r²SCAN+rVV10 run on NaIn2PuBr6 [R3] finished: valence-band separation E_v1 − E_v2 within the VBM spin channel = 0.18 eV, separation of the valence-band edges of the two spin channels = 0.79 eV